First-principles data

With GFN1-xTB (tight binding), we obtain for Ge2Si3Sn [I-4m2] a minimum optical phonon frequency ω_min at the Γ point (imaginary modes negative) of 50.35 cm^-1.

Calculations on IrNb2Ti2 [I4/mmm] with r²SCAN yield a ρλ along the worst axis of 29.0 ×10⁻¹⁶ Ω m².